Calculated properties

NiSi [Pmmn]; PBEsol+DMFT at 600 K with a fixed double counting; relative DMFT spectral weight of the magnetic ions at the poorer gap edge (taken as 0 for no gap or a gap set by a wide band): 0.00 %
Fe₃NS₂ [Imm2], double counting: fixed, bands: pbesol, kelvin: 600; PBEsol+DMFT at 600 K with a fixed double counting; relative DMFT spectral weight of the magnetic ions at the poorer gap edge (taken as 0 for no gap or a gap set by a wide band): 0.00 %; mean long-time local moment on iron in dynamical mean-field theory: 2.51 μB
Al₂CrMoGe₂ [C2], double counting: fixed, bands: pbesol, kelvin: 300; PBEsol+DMFT at 300 K with a fixed double counting; relative DMFT spectral weight of the magnetic ions at the poorer gap edge (taken as 0 for no gap or a gap set by a wide band): 0.00 %
CuCo₂Fe₈ [C2/m], double counting: fixed, bands: pbesol, kelvin: 600; PBEsol+DMFT at 600 K with a fixed double counting; relative DMFT spectral weight of the magnetic ions at the poorer gap edge (taken as 0 for no gap or a gap set by a wide band): 0.00 %; mean long-time local moment on iron in dynamical mean-field theory: 2.03 μB
MnHf(BO3)2 [R-3], double counting: following, bands: pbesol, kelvin: 600; PBEsol+DMFT at 600 K; relative DMFT spectral weight of the magnetic ions at the poorer gap edge (taken as 0 for no gap or a gap set by a wide band): 0.00 %
AlNiLa₃Se₇ [P6₃], double counting: fixed, bands: pbesol, kelvin: 600; PBEsol+DMFT at 600 K with a fixed double counting; relative DMFT spectral weight of the magnetic ions at the poorer gap edge (taken as 0 for no gap or a gap set by a wide band): 0.00 %
TiS [P-6m2]; r2SCAN+DMFT at 600 K with a fixed double counting; relative DMFT spectral weight of the magnetic ions at the poorer gap edge (taken as 0 for no gap or a gap set by a wide band): 0.00 %
Ti4VO5 [C2/m], double counting: following, bands: r2scan, kelvin: 600; r2SCAN+DMFT at 600 K; relative DMFT spectral weight of the magnetic ions at the poorer gap edge (taken as 0 for no gap or a gap set by a wide band): 0.00 %
AlFe₄La₂Si₃ [Amm2], double counting: fixed, bands: pbesol, kelvin: 600; PBEsol+DMFT at 600 K with a fixed double counting; relative DMFT spectral weight of the magnetic ions at the poorer gap edge (taken as 0 for no gap or a gap set by a wide band): 0.00 %
hexagonal SnMn₃ [P6₃/mmc], double counting: fixed, kelvin: 600; PBEsol+DMFT at 600 K with a fixed double counting; relative DMFT spectral weight of the magnetic ions at the poorer gap edge (taken as 0 for no gap or a gap set by a wide band): 0.00 %; mean long-time local moment on manganese in dynamical mean-field theory: 3.50 μB
AlNiY [P6̄2m], double counting: fixed, bands: pbesol, kelvin: 600; PBEsol+DMFT at 600 K with a fixed double counting; relative DMFT spectral weight of the magnetic ions at the poorer gap edge (taken as 0 for no gap or a gap set by a wide band): 0.00 %
Cr₈Ga₃CuSe₁₆ [P4̄m2]; PBEsol+DMFT at 600 K with a fixed double counting; relative DMFT spectral weight of the magnetic ions at the poorer gap edge (taken as 0 for no gap or a gap set by a wide band): 0.00 %
Ni₄Fe₃MgSb₄ [P4̄3m], u: 6.2, double counting: fixed, bands: r2scan, kelvin: 600; r2SCAN+DMFT at 600 K with U = 6.2 eV and a fixed double counting; relative DMFT spectral weight of the magnetic ions at the poorer gap edge (taken as 0 for no gap or a gap set by a wide band): 0.00 %
In₃Pd₂RuCo₃Sc₃ [Imm2], double counting: fixed, bands: r2scan, kelvin: 600; r2SCAN+DMFT at 600 K with a fixed double counting; relative DMFT spectral weight of the magnetic ions at the poorer gap edge (taken as 0 for no gap or a gap set by a wide band): 0.00 %
Co6RhPt [P-6m2]; PBEsol+DMFT at 600 K with a fixed double counting; relative DMFT spectral weight of the magnetic ions at the poorer gap edge (taken as 0 for no gap or a gap set by a wide band): 0.00 %
Cu₂TiZr₃ [P4mm]; PBEsol+DMFT at 600 K with a fixed double counting; relative DMFT spectral weight of the magnetic ions at the poorer gap edge (taken as 0 for no gap or a gap set by a wide band): 0.00 %